Q: What does r2SCAN meta-GGA give for Ca2Pt2In (space group C2/c)?
A: The r2SCAN plasma frequency is 2.81 eV, the r2SCAN square-wire resistivity ρ (w = 8 nm, T = 300 K) is 49.9 micro-ohm cm, the electrical resistivity due to phonon scattering at 77 K, calculated with Ziman's formula and the r2SCAN functional is 5.87 micro-ohm cm, the r2SCAN Drude scattering time τ at 300 K is 20.6 fs, the temperature coefficient of the phonon-limited resistivity at 300 K is 0.349 % per K and the resistivity anisotropy ρ_max/ρ_min (r2SCAN) is 2.50.